## GaTaW8Se6S12 (P6_3/mmc)
r2SCAN+rVV10 results
unit cell volume (56 atoms): 1150 Å³
volume per atom: 20.53 Å³

## CsRbAl2Cl6 (F-43m)
PBEsol results
volume of the unit cell: 1096 Å³
number of atoms in the cell: 40
volume per atom: 27.40 Å³

## iron(III) arsenate (I4_1md)
HISS results
remark: doubtful: the run may have ended in a false, metastable or unconverged electronic or spin state
conventional cell volume: 210.9 Å³
number of formula units Z: 4

## Ac4FeAl3O12 (R-3m)
r2SCAN+U results
unit cell volume (hexagonal axes, 60 atoms): 708.0 Å³
volume per atom: 11.80 Å³

## InGa3SeS3 (P3m1)
PBEsol+D3(BJ) results
volume of the unit cell: 176.1 Å³
number of formula units Z: 1
volume per atom: 22.02 Å³

## superfluorous phase B (Mg10Si3O14F4)
r²SCAN results
cell volume V: 605.1 Å³
number of formula units Z: 2
volume per atom: 9.760 Å³

## CrNiP (Pnma)
SevenNet-l3i5 (machine-learned potential) results
remark: not the ground state
volume of the conventional unit cell: 137.0 Å³
number of atoms in the cell: 12

## PdAg5Au6 (C2/m)
r²SCAN results
volume of the unit cell (24 atoms): 411.8 Å³

## strontium titanium oxide (Amm2)
rigid-ion Morse (force field) results
remark: doubtful
unit-cell volume (Z = 2): 120.7 Å³

## K2NbBr4I2 (I4/mmm)
SOGGA results
volume of the conventional unit cell (Z = 2): 593.4 Å³

## cubic perovskite CaSnO3 (Pm-3m)
r²SCAN results
unit cell volume: 64.79 Å³
number of atoms in the cell: 5

## GeO2 (Pna21)
N12 results
unit cell volume: 195.8 Å³
number of atoms in the cell: 12